Calculated properties

- Na3CrTi2Te6 (No. 12): r2SCAN+rVV10 energy above hull 17 meV/atom, cohesive energy 3.55 eV/atom, density 5.13 g/cm³
- P-4m2 AlInAs2(100) [zincblende (110)] on I-42m Cu2HgSiTe4(001): r2SCAN+rVV10 work of separation 0.48 J/m², shortest distance across 2.33 Å, interface dipole 0.00 eV
- FeRh6Ga5 (No. 65): r²SCAN net moment 0.00 μB per atom
- Ba4Bi2O (I4mm), neutral Ba vacancy, Ba-rich: r2SCAN+rVV10 defect formation energy 3.04 eV
- ZrRhGe2 (No. 55): r²SCAN interband ε2 (3 eV) 15, interband ε2 (5 eV) 13
- Mg4GaSn4 (I4/mmm): r²SCAN mean Bader charge (Mg) 1.44 e, mean Bader charge (Ga) -1.00 e, mean Bader charge (Sn) -1.19 e
- Ti2CP (No. 194): r²SCAN (remark: metallic, and in good metals electrons carry most of the heat) electronic thermal conductivity by Wiedemann Franz at 300 K 23 W/(m K), bulk over shear modulus 1.54, longitudinal sound speed 8.91 km/s, transverse sound speed 5.25 km/s, mean sound speed 5.82 km/s, Debye temperature 744 K, minimum lattice thermal conductivity 2.0 W/(m K)
- Y2SiO5 (No. 62), negative charge carriers (e⁻): HSE06 + SOC highest power factor over relaxation time (with a coefficient of at least 100 microvolt per K, 300 K) 2.9 ×10¹⁰ W/(m K² s)
- R-3m KLaO2 (10-14) deposited on Fd-3m MgIn2S4 (100): r2SCAN+rVV10 with HSE06 band edges valence offset (film less substrate) 1.11 eV, conduction offset (film less substrate) 3.51 eV
- ZrCuIn (No. 186): HSE12s computed band gap 0.00 eV
- In7N2PAs4 (No. 44): PBEsol volume 23.6 Å³ per atom
- Zr2TaSiC4 (No. 156), +3% biaxial strain in the (11-20) plane, other dimensions held: MACE-MPA-0 (machine-learned potential) lowest optical phonon at the zone centre (negative if imaginary) 65.13 cm⁻¹